Calculated properties

r2SCAN predicts that La3SiO2N3 [No. 42] has a Si–O nearest-neighbor distance of 1.72 Å, a Si–N nearest-neighbor distance of 1.73 Å, a La–N nearest-neighbor distance of 2.42 Å and a La–O nearest-neighbor distance of 2.47 Å.

r2SCAN gives Na4U3OsN8 [No. 166] a U–N nearest-neighbor distance of 2.19 Å, an Os–N nearest-neighbor distance of 2.25 Å and a Na–N nearest-neighbor distance of 2.57 Å.

r²SCAN+rVV10 predicts that CsKPtH2 [No. 160] has a Pt–H nearest-neighbor distance of 1.64 Å, a K–H nearest-neighbor distance of 2.75 Å and a Cs–H nearest-neighbor distance of 2.89 Å.

r2SCAN gives Mo4Al3 [No. 139] a dNN(Mo–Mo) of 2.66 Å, a dNN(Al–Al) of 2.73 Å and a Mo–Al nearest-neighbor distance of 2.74 Å.

r2SCAN predicts that Sr3CaMg [No. 12] has a Sr–Mg nearest-neighbor distance of 3.62 Å and a Sr–Ca nearest-neighbor distance of 3.99 Å.

r²SCAN+U predicts that HgMnO3 [No. 2] has a Mn–O nearest-neighbor distance of 1.88 Å and a Hg–O nearest-neighbor distance of 2.15 Å.

r2SCAN predicts that Y6Si2TeS3 [No. 12] has an Y–S nearest-neighbor distance of 2.75 Å, an Y–Si nearest-neighbor distance of 2.80 Å and an Y–Te nearest-neighbor distance of 3.03 Å.

r2SCAN predicts that Hf6MnSe2 [P-62m] has a Hf–Mn nearest-neighbor distance of 2.55 Å and a Hf–Se nearest-neighbor distance of 2.86 Å.

r2SCAN predicts that YMnB4 [No. 55] has a dNN(B–B) of 1.71 Å, a Mn–B nearest-neighbor distance of 2.24 Å and an Y–B nearest-neighbor distance of 2.60 Å.

r2SCAN gives Cu6Ag [No. 71] a dNN(Cu–Cu) of 2.51 Å and a dNN(Ag–Ag) of 2.64 Å.

r2SCAN predicts that Ba6Sn2Ge [No. 189] has a Ba–Sn nearest-neighbor distance of 3.48 Å and a Ba–Ge nearest-neighbor distance of 3.50 Å.

r²SCAN+rVV10 predicts that RbAgNb4P2S20 [No. 1] has a P–S nearest-neighbor distance of 2.00 Å, a dNN(S–S) of 2.03 Å, an Ag–S nearest-neighbor distance of 2.47 Å, a Nb–S nearest-neighbor distance of 2.49 Å and a Rb–S nearest-neighbor distance of 3.37 Å.

r2SCAN predicts that CoNi2PdN [No. 123] has a Co–N nearest-neighbor distance of 1.87 Å, a Ni–N nearest-neighbor distance of 1.90 Å and a Ni–Pd nearest-neighbor distance of 2.66 Å.

r²SCAN+rVV10 predicts that RbCuZrTeSe2 [No. 63] has a Cu–Se nearest-neighbor distance of 2.41 Å, a Cu–Te nearest-neighbor distance of 2.59 Å, a Zr–Se nearest-neighbor distance of 2.72 Å and a Rb–Se nearest-neighbor distance of 3.42 Å.

r2SCAN predicts that caesium hydrogen sulfate [No. 11] has a H–O nearest-neighbor distance of 1.20 Å, a S–O nearest-neighbor distance of 1.44 Å and a Cs–O nearest-neighbor distance of 3.13 Å.

r2SCAN predicts that LiCdRuF6 [No. 163] has a Ru–F nearest-neighbor distance of 2.00 Å, a Li–F nearest-neighbor distance of 2.02 Å and a Cd–F nearest-neighbor distance of 2.24 Å.